[PET-OMat-S (machine-learned potential)] YFe6Si6 [P6/mmm]: unit cell volume = 164.7 Å³, number of formula units Z = 1
[r2SCAN+rVV10] PbN2Cl2 [C2/m, no. 12]: cell volume V (10 atoms) = 280.5 Å³, volume per atom = 28.05 Å³
[r2SCAN] Ag2RhMg3 [P-3m1, no. 164]: unit cell volume (12 atoms) = 200.7 Å³
[HSE06] Cu3SbS3 [R3c, no. 161]: unit cell volume (hexagonal axes) = 825.3 Å³, number of atoms in the cell = 42